Computed values

- Pb3Bi2Se6 (R-3m): r2SCAN+rVV10 unit-cell volume (hexagonal axes, Z = 3) 955.0 Å³
- LaGdCu7 (Cmc21): PBE unit-cell volume (36 atoms) 587.2 Å³